Computed values

Crystal	Space group	Functional	Spin polarization at the Fermi level [%]
Mn2RuSn	I-4m2	r²SCAN	-76
CsCu2VBr8	C2/m	r²SCAN+rVV10	100
CoMnN₂	No. 122	r²SCAN	-97